{"formula": "RbBeF3", "sg": "P212121", "xc": "r2SCAN meta-GGA", "electron mass (along c) [m_e]": 0.54, "electron mass (along b) [m_e]": 0.59, "electron mass (along a) [m_e]": 0.60}
{"formula": "ZnMnTa2O8", "sg": "C2", "xc": "r2SCAN+U", "electron mass (along c) [m_e]": 7.4, "electron mass (along b) [m_e]": 21}
{"formula": "scheelite-type LiBiMo2O8", "sg": "I-4", "xc": "r2SCAN meta-GGA", "electron mass (in the ab plane) [m_e]": 1.1}
{"formula": "K2ThGeTe4", "sg": "P2/m", "xc": "r2SCAN+rVV10", "electron mass (along b) [m_e]": 0.49, "electron mass (along [101]) [m_e]": 0.66, "electron mass (at 5° from [10−1]) [m_e]": 19}
{"formula": "Tl2Ac2NpS6", "sg": "C2/m", "xc": "r2SCAN+rVV10", "electron mass (at 13° from the normal to the bc plane) [m_e]": 7.6, "electron mass (along b) [m_e]": 7.8, "electron mass (at 13° from c) [m_e]": 21}
{"formula": "C12H24Br2CaN6O7", "sg": "C2", "xc": "r2SCAN+rVV10", "electron mass (along b) [m_e]": 1.1, "electron mass (at 6° from a) [m_e]": 2.3, "electron mass (at 6° from the normal to the ab plane) [m_e]": 8.9}
{"formula": "La2CrTaN5", "sg": "P21", "xc": "r2SCAN meta-GGA", "electron mass (at 4° from a) [m_e]": 0.57, "electron mass (along b) [m_e]": 1.1, "electron mass (at 4° from the normal to the ab plane) [m_e]": 1.3}
{"formula": "LaTaN3", "sg": "P1", "xc": "r2SCAN meta-GGA", "electron mass (at 4° from c) [m_e]": 0.58, "electron mass (at 7° from b) [m_e]": 0.96, "electron mass (at 5° from the normal to the bc plane) [m_e]": 1.9}
{"formula": "Sr5(BO3)3Br", "sg": "C2221", "xc": "r2SCAN meta-GGA", "electron mass (along c) [m_e]": 0.48, "electron mass (along b) [m_e]": 0.54, "electron mass (along a) [m_e]": 0.57}
{"formula": "Na3LaEr2S6", "sg": "C2/m", "xc": "r2SCAN meta-GGA", "electron mass (along b) [m_e]": 0.56, "electron mass (at 7° from a) [m_e]": 0.58, "electron mass (at 7° from the normal to the ab plane) [m_e]": 0.72}
{"formula": "cupric hexafluorosilicate", "sg": "P-1", "xc": "r2SCAN meta-GGA", "electron mass (along c) [m_e]": 6.9, "electron mass (at 5° from a) [m_e]": 41}
{"formula": "C12H21NO", "sg": "P21", "xc": "r2SCAN+rVV10", "electron mass (along b) [m_e]": 1.6, "electron mass (at 2° from a) [m_e]": 2.6, "electron mass (at 2° from the normal to the ab plane) [m_e]": 29}